DFT results

PtNi3 (I4/mmm) (spins alternating (100) planes) was studied in SCAN+rVV10 (remark: doubtful: it includes the strain energy of another functional's geometry), where its energy relative to the ferromagnetic start equals 89.90 meV per Ni atom.